Calculated properties

At the HSE06 level, CsGdCdTe3 (space group Cmcm) shows a calculated least direct gap of 2.31 eV and a calculated band gap with spin-orbit coupling of 1.88 eV. According to r²SCAN, CsUO3Cl (space group P21/m) has a formation energy of -2.9 eV/atom. According to rVV10, Tl2ICl (space group Amm2) (-1% biaxial strain in the (001) plane) (remark: without LO-TO splitting) has a highest zone-center phonon of 103 cm-1. At the r²SCAN level, La6PtAg5 (space group Cmmm) shows an elastic constant (C11) of 79.0 GPa, an elastic constant (C12) of 47.9 GPa, an elastic constant (C13) of 49.3 GPa, an elastic constant (C22) of 83.9 GPa, an elastic constant (C23) of 48.5 GPa and an elastic constant (C33) of 80.9 GPa. According to MS-B86bl, Cd3Se2Te (space group P3m1) has a calculated smallest direct gap of 0.409 eV. According to r²SCAN+rVV10, Ba2AuBi (space group Fm-3m) has an isochoric specific heat at 298 K of 0.145 J/(g K). At the r²SCAN+rVV10 level, RbSb2F7 (space group P21/c) shows a bulk modulus of 24 GPa. According to r²SCAN+rVV10, TiN(100) [Fm-3m] on top of TiC(100) [Fm-3m], fit 2 has a work of separation of 1.32 J/m², a shortest distance across of 2.18 Å and a contact potential of -1.68 eV. According to r²SCAN with HSE06 band edges, Sr on Ag's site in Ag2GaAlS4 (space group I-4) (site 2c at 0 0.5 0.25, in the growth that favours it most) has a formation energy with Fermi level in mid gap of 1.43 eV. At the r²SCAN+rVV10 level, the Cu(100)/1L HfSe2 junction shows a unrelaxed work of separation of 0.946 J/m², a spacing of 2.33 Å and a work function of the contact of 4.66 eV. At the r²SCAN shifted to the HSE06 gap level, AgAs2O6 (space group C2/m) shows a calculated onset above band gap of 0.45 eV, an onset of direct absorption at 10 per μm of 2.20 eV and an efficiency of an ideal solar cell 0.5 μm thick by direct absorption of 16.9 %. At the HSE06 level, stannite CuZn2InSe4 shows a calculated least direct gap of 1.48 eV and a calculated band gap with spin-orbit coupling of 1.38 eV. At the r²SCAN level, Zr2Pd2GaSb (space group I-42d) (remark: without LO-TO splitting) shows a highest zone-center phonon of 226 cm-1. According to r²SCAN, NaMg2(SeO3)2(OH) (space group Pnma) has an electron effective mass of 2.00 m_e. According to r²SCAN+rVV10, W(100) [Pm-3n] on top of Ag2BaGeS4(001) [I-42m] has a shortest distance across of 2.36 Å and an interface dipole of 0.942 eV. According to r²SCAN, the (10-11) face of MnAl2Si (space group P63/mmc) (AlSi termination above Mn) has a work function of 4.3 eV. According to r²SCAN + spin-orbit coupling, hole-type charge carriers in PbAs2O6 (space group P-31m) has a highest power factor over relaxation time (300 K) of 7.3 ×10¹⁰ W/(m K² s), a highest power factor over relaxation time (600 K) of 27 ×10¹⁰ W/(m K² s) and a highest power factor over relaxation time (900 K) of 54 ×10¹⁰ W/(m K² s). At the r²SCAN+rVV10 level, RaP3 (space group C2/m) shows a formation energy of -0.8 eV/atom. At the r²SCAN level, LaYNi4Sn2 (space group P-6m2) shows a shear modulus of 37.9 GPa, a Young's modulus of 98.5 GPa, a Poisson ratio of 0.30, a density of 7.71 g/cm³, a hydrostatic bulk modulus of 71.9 GPa and a universal anisotropy index of 0.66. According to r²SCAN, Sc5MgSi (space group Cmcm) has a volume of 23 Å³/atom. At the r²SCAN level, RbLiMgO2 (space group C2/m) shows a field gradient Vzz (Rb) of -4.48 ×10²¹ V/m², a field gradient's asymmetry (Rb) of 0.69, a quadrupole coupling size (Rb) of 14.5 MHz, a highest NQR line (Rb) of 7.79 MHz, a field gradient Vzz (Li) of 0.172 ×10²¹ V/m² and a field gradient's asymmetry (Li) of 0.64. At the r²SCAN level, Zr2Nb2Rh (space group I4/mmm) shows a superconducting gap of 0.70 meV, a gap spread of 60 %, a London penetration depth of 55 nm, a coherence length of 71 nm, a Sommerfeld coefficient with phonon enhancement of 19 mJ/(K² mol of formula units) and a states of both spins at Fermi level of 0.96 per eV per atom. According to r²SCAN shifted to the HSE06 gap + spin-orbit coupling, Ca2MgI6 (space group P-31m) has an onset of direct absorption at 1 per μm of 4.32 eV, a calculated onset above band gap of 0.26 eV, an onset of direct absorption at 10 per μm of 4.98 eV, a direct absorption at 589 nm of 0.00 per μm and an efficiency of an ideal solar cell 0.5 μm thick by direct absorption of 0.0 %. According to r²SCAN, Cs2NaSnOF5 (space group I4mm) has an energy above hull of 48 meV/atom, a cohesive energy of 4.05 eV/atom, a density of 4.78 g/cm³ and a formation energy with spin-orbit coupling of -2.752 eV/atom. At the r²SCAN+rVV10 level, Mg(BF4)2 (space group C2/m) shows an electrons per atom (filled shells, B 2p) of 0.8, a band centre from the valence band top (filled shells, B 2p) of -4.61 eV, an electrons per atom (filled shells, F 2p) of 5.6 and a band centre from the valence band top (filled shells, F 2p) of -2.28 eV. At the r²SCAN level, Dy3Ni13B2 (space group P6/mmm) (remark: without LO-TO splitting) shows a highest zone-center phonon of 638 cm-1. According to r²SCAN+rVV10, MgThI6 (space group P-31m) has an electron effective mass of 1.08 m_e. At the r²SCAN+rVV10 level, PtTiS4 (space group C2/m) shows a nearest neighbours (Pt–S) of 2.39 Å and a nearest neighbours (Ti–S) of 2.43 Å. At the r²SCAN+U level, CrTiO3 (space group P1) shows a mean on site force constant (Cr) of 339 N/m, a mean on site force constant (Ti) of 276 N/m and a mean on site force constant (O) of 216 N/m. According to r²SCAN+rVV10, GaAlSb2 (space group R3m) has a shear modulus of 33 GPa and a Young's modulus of 84 GPa. According to r²SCAN, Pt2TaAl (space group P4/mmm) has an interband ε2 (0.5 eV) of 51, an interband ε2 (0.75 eV) of 33, an interband ε2 (1 eV) of 30, an interband ε2 (1.25 eV) of 27, an interband ε2 (1.5 eV) of 21 and an interband ε2 (2 eV) of 12. At the r²SCAN level, Ba2Ca3Zn2 (space group Cmmm) shows a plasma frequency of 3.04 eV, a rms Fermi velocity of 3.59 ×10⁵ m/s, a resistivity times mean free path of 20.9 ×10⁻¹⁶ Ω m², a lowest plasma frequency of 2.76 eV, a highest plasma frequency of 3.21 eV and a resistivity times mean free path along best axis of 17.3 ×10⁻¹⁶ Ω m².